With PBEsol+DMFT, we obtain for substitutional lanthanum on the yttrium site (15-fold site) in Y2Co12P7 [P-6, #174] (1 in 4) a largest local d moment surviving at long times in the paramagnet of 0.461 μB and a largest instantaneous d-electron local moment of 1.477 μB.

Calculations on ScAl3N4 [Amm2] with TASK yield a calculated band gap of 3.99 eV.

Calculations on substitutional lithium on the magnesium site in kotoite-type Mg3(BO3)2 (site 2a at 0 0 0) with r2SCAN with HSE06 band edges (remark: further charges may be stable) yield a (0/-) level relative to the valence band maximum of 2.00 eV and a (0/-) level's depth below the conduction band minimum of 5.27 eV.

Calculations on the Mo2O3 (01-12) surface [R-3c, #167] with r2SCAN yield a surface energy γ of 1.86 J m-2.

Calculations on AcOBr [P4/nmm] (at 600 K) with r2SCAN yield a frequency at 50% cumulative lattice thermal conductivity of 61 cm^-1 and a frequency at 90% cumulative lattice thermal conductivity of 323 cm^-1.

Calculations on HfTe2 [P-3m1, #164] with optB86b-vdW yield a magnetic moment of 0.00 μB per atom.

Calculations on Mn3CrO6 [Ia-3, #206] with r2SCAN+U yield a modulus of rigidity (G) of 84 GPa and a Young's modulus E of 219 GPa.

Calculations on LiErW2O8 [P2/c] with r2SCAN shifted to the HSE06 gap yield a refractive index n_b at 589 nm of 2.08, a refractive index at 589 nm nearly normal to the bc plane of 2.12 and a refractive index (589 nm, 9° from c) of 2.19.

Calculations on PdCu2Au2Zn2 [C2/m, #12] with r2SCAN yield a volume per atom of 14.4 Å^3/atom.

With r2SCAN, we obtain for CdReO4Br [C2/m, #12] a m_h* (∥ b) of 1.5 m₀ and a hole eff. mass (a direction) of 5.8 m₀.

Calculations on CeH2Cl [P-3m1] with r2SCAN+rVV10 yield a site-resolved magnetic moment (Ce) of 0.91 μB.

With PBEsol, we obtain for A15 V3Co (-1% biaxial strain in the (110) plane) a DOS within ~0.2 eV of E_F of 0.769 states/eV per atom, a strain energy per atom of 3.179 meV/atom and an average in-plane stress (tensile positive) of -4.257 GPa.

Calculations on Sc2ZrNi4Ge2Si2 [Immm, #71] with r2SCAN yield a N(E_F) of 0.48 per eV per atom.

With PBEsol, we obtain for HfNi2Si2 [I4/mmm, #139] (+2% uniaxial strain along [001]) a DOS within ~0.2 eV of E_F of 0.582 states/eV per atom, a free-carrier plasma energy averaged over all directions of 5.281 eV, an in-plane Drude plasma frequency of 4.563 eV, a Drude plasma frequency for light polarized along c of 6.484 eV, a directionally averaged resistivity–mean free path product of 9.715 10⁻¹⁶ Ω m² and a basal-plane ρλ of 11.85 10⁻¹⁶ Ω m².

Calculations on NaH3Se2O6 [P21/c, #14] with GW (G0W0 from r2SCAN) yield a calculated minimum direct band gap of 7.49 eV, a Z_VBM of 0.79, a Z_CBM of 0.83, a calculated E_g (with SOC) of 7.34 eV and a calculated smallest direct gap including spin–orbit coupling (SOC) of 7.49 eV. Measurements on it find an optical gap of 4.9 eV (single crystal, 298 K, approximate value, optical absorption edge).

Calculations on K4La3PuS8 [R-3m, #166] with r2SCAN+rVV10 shifted to the HSE06 gap yield a calculated absorption onset energy minus bandgap of 0.32 eV, a direct absorption onset at α = 10 μm⁻¹ of 4.34 eV, an absorption coefficient at 589 nm from direct transitions of 0.00 per μm and a η_max of an ideal 0.5 μm thick solar cell (direct transitions only) of 4.0 %.